First-principles data

beta-TaNO | PET-OMat-S (machine-learned potential) | unit cell volume (12 atoms) 130.4 Å³ | volume per atom 10.87 Å³
ZrOSe (P4/nmm) | MN15 | unit cell volume (Z = 2) 87.87 Å³
cubic zinc selenide | SOGGA | unit cell volume 177.3 Å³ | number of formula units Z 4
ScZnGaO4 (Imma) | BEEF-vdW | unit cell volume (28 atoms) 326.2 Å³